Calculated properties

rutile VO2; PBE; conventional cell volume: 59.64 Å³; number of atoms in the cell: 6
CaLa2CuAl3Ge2 (space group Amm2); PBEsol; conventional cell volume (Z = 2): 382.7 Å³; volume per atom: 21.26 Å³